Formula; Symmetry; Case; Method; Remark; Result
InAlSe2; P-1; (100) surface, 9.9 Å film; WC; -; surface electron affinity 3.62 eV
AgCuIn₂Te₂Se₂ (110) surface; C2, #5; terminated by Ag over Se, from the bulk band edges; HSE06; -; surface electron affinity 4.62 eV
CrNbF₆ (110) surface; I4/mmm, #139; terminated by half a plane of F over CrNbF₄, from the bulk band edges; r²SCAN+U; -; surface electron affinity 3.69 eV
CaWF₆ (110) surface; Fm-3m, #225; 8.9 Å thick film; r²SCAN; -; surface electron affinity 3.22 eV
BaGaAlTe₄ (100) surface; P4/nbm, #125; 16.8 Å thick film; GGA-PBEsol; -; surface electron affinity 4.18 eV
Ti₃Ni₄Sb₄ (110) surface; I-42m, #121; terminated by TiNi₂Sb₂ over Ni, from the bulk band edges; r²SCAN; -; surface electron affinity 3.98 eV
Y3VO7; C2221; (011) surface, ending in O over O, O and 3 O, from the bulk band edges; r²SCAN; -; surface electron affinity 4.57 eV
CdZnSe₂ (10-12) surface; P3m1, #156; terminated by half a plane of Zn over CdSe, from the bulk band edges; HSE06; -; surface electron affinity 4.30 eV
VMoNbS6; -; sheet; r²SCAN; -; electron affinity 5.94 eV
RbNaTlBi; -; (11-20) film, about 11 Å thick (on the ordered crystal's own axes), with In for the outermost Na; r²SCAN; -; electron affinity 3.05 eV
SiSn (10-10) surface; P-3m1, #164; d_slab = 3.7 Å, hydrogen termination; GGA-PBEsol; -; surface electron affinity 3.35 eV
cubic double perovskite Ba₂ZnWO₆ (100) surface; -; terminated by ZnWO₄ over O, from the bulk band edges; HSE06; -; surface electron affinity 3.22 eV
CsTbP₄O₁₂ (100) surface; P2₁, #4; terminated by O over O and P, from the bulk band edges; r²SCAN; 4f levels left out; surface electron affinity 2.40 eV
HgSnS; P3m1; (11-20) surface, 9.9 Å film; GGA-PBEsol; -; surface electron affinity 4.10 eV
SnPS3; R-3; sheet, 3 layers; LDA; -; surface electron affinity 4.45 eV
SrSn(PO₄)₂ (100) surface; C2/c, #15; terminated by half a plane of Sr over O, from the bulk band edges; r²SCAN; -; surface electron affinity 0.24 eV